Computed values

compound  space group  case  functional  remark  result
TiO2(B)  C2/m  substitutional fluorine on the oxygen site (F_O), lattice site 4i, frac. coords [0.13, 0, 0.5]  HSE06  further charges may be stable  charge-state transition level (0/+1) referenced to the VBM 3.83 eV; charge-state transition level (0/+1) under the CBM 0.55 eV
AgZnGaS$_3$  Cm  Sm at the Ag position  r2SCAN with HSE06 band edges  further charges may be stable; 4f levels left out  charge-state transition level (0/+2) referenced to the VBM 1.56 eV; charge-state transition level (0/+2) under the CBM 0.38 eV